Simulation summary

Sn4CuPd2 in R-3m / DFT-r2SCAN / conventional cell volume (hexagonal axes): 436.2 Å³ / number of formula units Z: 3
Ta2AuS4 in Imm2 / DFT-r2SCAN / unit cell volume (14 atoms): 298.3 Å³
AlGaV6 in Amm2 / DFT-r2SCAN / unit cell volume: 219.2 Å³ / number of formula units Z: 2
cubic BaZrO3 in Pm-3m / SCAN / cell volume: 74.25 Å³ / number of atoms in the cell: 5